Simulation summary

MnPS3 in C2/m, no. 12
functional: GGA-PBEsol
remark: in its own antiferromagnetic order
net magnetic moment μ: 0.00 μ_B/atom

TaNb2MoS8 in Pmm2, no. 25, under 1 GPa
functional: HSE06+D3(BJ)
density of states N(E) averaged over approximately EF ± 0.4 eV: 0.373 states/eV per atom

C12H14ClN3 in P-1, no. 2
functional: r²SCAN+rVV10
electron band mass: 2.30 m0

CeMg3 in Fm-3m, no. 225
functional: r²SCAN
C11: 62.1 GPa
C12: 24.4 GPa
C44: 42.0 GPa

K3CaCe2O6 in C2/m, no. 12
functional: r²SCAN+U
shear modulus: 42.6 GPa
tensile modulus: 108 GPa
Poisson's ratio: 0.27
crystal density: 4.35 g/cm3
inverse volume compressibility: 75.3 GPa
AU: 0.45

Si0.5Ge0.5/Si0.90625Sn0.09375 on Si0.5Ge0.5(001)
functional: HSE06+SOC
electron barrier from Si0.5Ge0.5 into Si0.90625Sn0.09375: -0.250 eV
hole barrier from Si0.5Ge0.5 into Si0.90625Sn0.09375: 0.121 eV
calculated band gap Eg of Si0.5Ge0.5: 0.968 eV
calculated band gap Eg of Si0.90625Sn0.09375: 0.839 eV

SiC in P6_3mc, no. 186, germanium diffusing interstitially, 4H, charge state +2
functional: HSE
migration energy barrier Em parallel to the (0 0 1) plane: 2.13 eV

SrNb0.5V0.5O3 in Pm-3m, no. 221, randomly substituted solid solution
functional: r²SCAN+U
formation energy from the elements: -3.16 eV/atom